compound; symmetry; case; theory; remark; result
Sc2Pd2In; P4/mbm; (100) face, top layer In, then Pd; DFT-r2SCAN; -; vacuum work function 4.27 eV
La3GaO6; Cmc21; (110) face; DFT-r2SCAN; -; γ_surf 0.87 J/m²
C6H6AgNO3S; P21/c; F dopant on an O site, 4e Wyckoff site, (x, y, z) = (0.11, 0.5, 0.76); r2SCAN+rVV10 with HSE06 band edges; -; "number of unpaired electrons in the +1 charge state 0.00; number of unpaired electrons in the 0 charge state 1; number of unpaired electrons in the -1 charge state 0.00"
C14H16N2O8Zn; P-1; electrons; r2SCAN + spin-orbit coupling; -; "S at carrier concentration 1e+18 cm⁻³ and T = 900 K -706 μV/K; S at carrier concentration 1e+19 cm⁻³ and T = 900 K -508 μV/K; S at carrier concentration 1e+20 cm⁻³ and T = 900 K -309 μV/K; S at carrier concentration 1e+21 cm⁻³ and T = 900 K -105 μV/K"
CaEu(OH)2I2; Cm; -; DFT-r2SCAN; -; μ_0M_s 0.46 T
Mg12Se2S21; P3; temperature: 300; Boltzmann equation in PET-MAD, on a structure that the potential relaxed and DFT didn't; -; "MLIP-BTE ⟨κ_lat⟩ at 300 K 1.53 W/(m·K); BTE-calculated κ_latt in the direction of easiest heat flow at 300 K (ML interatomic potential) 1.61 W/(m·K); MLIP-BTE phonon thermal conductivity at 300 K, minimised over all directions 1.39 W/(m·K); MLIP-based Boltzmann-transport lattice thermal conductivity anisotropy (highest/lowest direction) at 300 K 1.16; average lattice thermal conductivity without isotope scattering at 300 K from the Boltzmann transport equation with a machine-learned interatomic potential 1.55 W/(m·K); mean frequency-normalised phonon linewidth at 300 K from MLIP-based Boltzmann transport 2.32 %"
Sr3Fe2PtO9; P-3m1; -; r2SCAN+U; "has imaginary modes; without LO-TO splitting"; highest-frequency Γ mode without LO–TO splitting 687 cm^-1
Y3Rh; Pnma; -; DFT-r2SCAN; -; magnetic moment per atom 0.13 Bohr magnetons per atom